DFT results

crystal  symmetry  functional  remark  result
CrSb2  I4/mcm, tetragonal  LDA  -  net magnetic moment 2.11 μB per formula unit
HfTaW6Mo  P-3m1  r2SCAN  -  total spin moment 0.00 μB per formula unit
AgCr5S8  Cm, monoclinic  r2SCAN  the magnetic order is undecided  magnetic moment per formula unit 15.00 μB
Na2Sc2VO6  C2/m, monoclinic  r2SCAN+U  -  total magnetic moment 1.00 μB/formula unit
Rb2K2Ni2O5  P21/c, monoclinic  PBE+U  -  total spin moment per formula unit 0.00 μB
Co3Pd4  C2/m, monoclinic  PBEsol  -  total magnetic moment 7.06 μB/formula unit
KNbS2  P63/mmc, hexagonal  r2SCANh  -  magnetic moment per formula unit 0.00 μB
NbV3O10  P-4m2, tetragonal  r2SCAN+rVV10  -  magnetic moment per formula unit 0.00 μB
FeNi2Pd6  P-3, trigonal  r2SCAN  -  total magnetic moment 7.03 μB/formula unit
Ge2MoO7  P21/m, monoclinic  r2SCAN+rVV10  -  net magnetisation 0.00 μB per formula unit
Ni2P5O15  P2/c, monoclinic  r2SCAN+U  -  total spin moment 5.00 μB/formula unit
HfMn5O6  P-6, hexagonal  LDA  not the ground state  total spin moment per formula unit 20.93 μB
Li2As  Fm-3m, cubic  PBEsol  -  magnetic moment per formula unit 0.00 μB
SrCa5P4  P-3m1, trigonal  HSE06  -  net moment 0.00 μB/formula unit
Mg4BAsSe4  Cmc21, orthorhombic  r2SCAN+rVV10  -  total spin moment per formula unit 0.00 μB
ScNiCr2O6  R3, rhombohedral  PBEsol  not the ground state  net magnetic moment 7.0 μB per formula unit
Ca3N2  P-1, triclinic  r2SCAN  -  magnetic moment 0.00 μB/formula unit
Co4RhNi  P-6m2  PBEsol+SOC  another spin order may be lower  magnetic moment 7.83 μB/formula unit
Cs2CaMgBi2  Ibam, orthorhombic  r2SCAN+rVV10  -  net moment 0.00 μB/formula unit
SnTaS2  P63/mmc, hexagonal  r2SCAN+rVV10  -  magnetic moment 0.00 μB per formula unit
ZrTa2Ga2C2  P63/mmc, hexagonal  r2SCAN  -  total spin moment 0.00 μB/formula unit
CuCrTe2  P-3m1  AM05  other calculations of this phase find no net moment  total spin moment per formula unit 3.12 μB
MnB4  Pnnm  r2SCAN+rVV10  other calculations of this phase find no net moment  total magnetic moment 0.65 μB/formula unit
Ge3Si  P-4m2, tetragonal  r2SCANh  -  net magnetic moment 0.00 μB/formula unit
Li5Ag4  I4/mmm, tetragonal  r2SCAN  -  total magnetic moment per formula unit 0.00 μB
Li2CeP2  P-3m1, trigonal  r2SCAN+rVV10  -  net moment per formula unit 0.00 μB
EuCrO4(OH)  P21/c  r2SCAN  -  magnetic moment per formula unit 6.0 μB
K2MnF5  P4/mmm, tetragonal  B3PW91  not the ground state  net moment 4.0 μB/formula unit
RhCo5  P-62m  LDA  another spin order may be lower  net magnetic moment 8.76 μB per formula unit
Sc3CoPt2  P4/mmm  r2SCAN  another spin order may be lower  total magnetic moment 0.88 μB per formula unit
Ni8Si  I4/mmm, tetragonal  r2SCAN  -  net moment per formula unit 3.93 μB
Cu2NiSiS3Te  Cm  r2SCAN  another spin order may be lower  magnetic moment 1.98 μB per formula unit